Calculated properties

MACE-MPA-0 (machine-learned potential) gives Lu2Al2GeSi (Imm2) a unit cell volume of 238.1 Å³ and a number of atoms in the cell of 12. HSEsol predicts that RuGa2Al6 (P-62m) has a unit cell volume (Z = 1) of 140.9 Å³. r2SCAN predicts that monoclinic GaAlIn2N3P (Cm) has a unit cell volume of 244.2 Å³ and a number of atoms in the cell of 16. r2SCAN+rVV10 gives tetragonal Bi2Ti2LaNaO2 (P4/nmm) a unit cell volume (16 atoms) of 326.1 Å³. PET-MAD-S 1.6 (machine-learned potential) gives trigonal CdLiKO2 (P3m1) a unit cell volume (Z = 1) of 72.30 Å³. PBEsol gives orthorhombic Cr2WSi6 (C222) a unit cell volume of 221.6 Å³, a number of atoms in the cell of 18 and a volume per atom of 12.31 Å³. optB88-vdW gives orthorhombic ordered W0.5Mo0.5Se2 (Pmmn) a unit cell volume (12 atoms) of 257.4 Å³. r2SCAN predicts that orthorhombic Cu3RuTi4 (Pmm2) has a unit cell volume (8 atoms) of 114.9 Å³ and a volume per atom of 14.36 Å³. PET-OMAD-S (machine-learned potential) predicts that rhombohedral CuAg (R-3m) has a unit cell volume (hexagonal axes, Z = 3) of 85.04 Å³. PET-MAD-S 1.6 (machine-learned potential) predicts that rhombohedral ordered Mg0.8Zn0.2Se (R3m) has a unit cell volume (hexagonal axes, 30 atoms) of 768.7 Å³ and a volume per atom of 25.62 Å³. PBEsol gives NbRh (P4/mmm) a unit cell volume (Z = 1) of 30.72 Å³. r2SCAN predicts that Fe3Co4Al (P4/mmm) has a unit cell volume (Z = 1) of 91.52 Å³ and a volume per atom of 11.44 Å³. HSE06 gives La2PtAuZn4 (Amm2) a unit cell volume of 330.0 Å³ and a number of formula units Z of 2. r2SCAN predicts that trigonal PrSrIO6 (P-31c) has a unit cell volume (Z = 2) of 283.9 Å³ and a volume per atom of 15.77 Å³. r2SCAN+rVV10 gives monoclinic Bi2NiSr (C2/m) a unit cell volume of 434.7 Å³ and a number of atoms in the cell of 16. PBEsol predicts that trigonal GaInPAs (P3m1) has a unit cell volume (8 atoms) of 192.0 Å³. PBEsol predicts that hexagonal Mo3VN4 (P-6m2) has a unit cell volume (Z = 1) of 76.35 Å³. r2SCAN predicts that orthorhombic AlGaIn2N4 (Ama2) has a unit cell volume of 419.8 Å³ and a number of formula units Z of 4. PBEsol predicts that rhombohedral Ga4BNP4 (R3m) has a unit cell volume (hexagonal axes, 30 atoms) of 495.2 Å³ and a volume per atom of 16.51 Å³. r2SCAN+U+rVV10 gives trigonal CrCsGe2Cl8 (P-3) a unit cell volume of 318.6 Å³, a number of atoms in the cell of 12 and a volume per atom of 26.55 Å³. r2SCAN predicts that monoclinic V3O (P21/m) has a unit cell volume (8 atoms) of 90.08 Å³. PET-OMAD-S (machine-learned potential) gives CsRbNbVN4 (F-43m) a unit cell volume (32 atoms) of 625.4 Å³. r2SCAN gives MgAgAlSb2 (P3m1) a unit cell volume (5 atoms) of 123.5 Å³. r2SCAN predicts that tetragonal SnInLa4Ge4 (P4/m) has a unit cell volume (Z = 1) of 264.9 Å³. optB88-vdW gives triclinic SnCa3Ge2Te6 (P1) a unit cell volume (12 atoms) of 386.9 Å³ and a volume per atom of 32.24 Å³. Stillinger-Weber (force field) gives tetragonal ordered ZnS0.8Te0.2 (I-4m2) a unit cell volume (20 atoms) of 433.6 Å³. HSE06 gives orthorhombic Ni3Mo (Pmmm) a unit cell volume of 46.29 Å³ and a number of atoms in the cell of 4. PBEsol predicts that InGa3P4 (Cm) has a unit cell volume (16 atoms) of 341.8 Å³ and a volume per atom of 21.37 Å³. r2SCAN gives Ti3C2N (Immm) a unit cell volume of 118.7 Å³ and a number of atoms in the cell of 12. r2SCAN gives tetragonal ZnBePt3Li (P4mm) a unit cell volume (Z = 1) of 75.42 Å³ and a volume per atom of 12.57 Å³. MACE-MPA-0 (machine-learned potential) gives orthorhombic VZnO3 (Cmcm) a unit cell volume of 293.8 Å³, a number of formula units Z of 4 and a volume per atom of 14.69 Å³. r2SCAN gives tetragonal CuKTe2 (P4/nmm) a unit cell volume (Z = 2) of 234.6 Å³.